DFT results

When BaSrHfTiO6 in F-43m is calculated with LDA, the unit cell volume is 511.2 Å³ and the number of formula units Z is 4.
We ran r²SCAN on RbBa3Zr4O12 in No. 229 and found that its cell volume V is 597.2 Å³ and its number of atoms in the cell is 40.
We ran r²SCAN on Rb2CoH5 in No. 42 and found that its unit-cell volume (Z = 4) is 599.0 Å³.
We ran r²SCAN+D3(BJ) on TaMo2Se6 in No. 8 and found that its unit-cell volume is 374.8 Å³, its number of atoms in the cell is 18 and its volume per atom is 20.82 Å³.
We ran r²SCAN on CaRh2P2 in No. 139 and found that its conventional cell volume is 155.6 Å³ and its number of formula units Z is 2.
We ran HSE06 on NaAg2Bi3ZrS8 in No. 12 and found that its cell volume V (Z = 2) is 713.4 Å³ and its volume per atom is 23.78 Å³.
When Ca2GeO4 (calcium orthogermanate) in No. 55 is calculated with r²SCAN, the unit cell volume (14 atoms) is 165.1 Å³.
When PbWF6 in No. 225 is calculated with MS-PBEl, the volume of the conventional unit cell is 711.0 Å³, the number of atoms in the cell is 32 and the volume per atom is 22.22 Å³.
We ran r²SCAN on Hg3S2Se in No. 36 and found that its cell volume (24 atoms) is 652.3 Å³ and its volume per atom is 27.18 Å³.
When HfSnS2Se2 in No. 12 is calculated with PBE+D3(BJ), the volume of the conventional unit cell (Z = 2) is 286.1 Å³.
When NaCdAs in No. 216 is calculated with LDA, the unit-cell volume is 264.2 Å³ and the number of atoms in the cell is 12.
When BaAgScSe2S in No. 63 is calculated with r²SCAN, the unit cell volume is 588.5 Å³, the number of formula units Z is 4 and the volume per atom is 24.52 Å³.